DFT results

When DyTiO2N in Pna21 (gap: HSE06, wavelength: 193, period: 100, width: 30, height: 150) is calculated with Meep, on r2SCAN with the gap of HSE06, the wire-grid extinction ratio at 193 nm is 33.7 dB and the wire-grid transmittance at 193 nm is 28 %.

We ran Meep, on r2SCAN+D4 with the gap of HSE06 on Ac2HPO2 in Cm and found that its wire-grid extinction ratio at 193 nm is 38.2 dB and its wire-grid transmittance at 193 nm is 18 %.

When Ca$_{3}$Cu$_{8}$Sn$_{4}$ in P6$_{3}$mc is calculated with Meep, on r2SCAN, the wire-grid extinction ratio at 193 nm is 13.1 dB and the wire-grid transmittance at 193 nm is 26 %.

When Zr$_{2}$InN MAX phase is calculated with Meep, on r2SCAN, the wire-grid extinction ratio at 193 nm is 22.7 dB and the wire-grid transmittance at 193 nm is 30 %.

When ordered CoFe$_{2}$Te$_{0.75}$Se$_{2.25}$ in Pm (gap: HSE06, wavelength: 193, period: 100, width: 30, height: 150) is calculated with Meep, on r2SCAN with the gap of HSE06, the wire-grid extinction ratio at 193 nm is 41.8 dB and the wire-grid transmittance at 193 nm is 29 %.

We ran Meep, on r2SCAN+U with the gap of HSE06 on Cu2ZrO4 in I41/a and found that its wire-grid extinction ratio at 193 nm is 17.7 dB and its wire-grid transmittance at 193 nm is 40 %.

We ran Meep, on r2SCAN with the gap of HSE06 on Ba$_{2}$RuH$_{6}$ in Fm$\bar{3}$m and found that its wire-grid extinction ratio at 193 nm is 39.0 dB and its wire-grid transmittance at 193 nm is 25 %.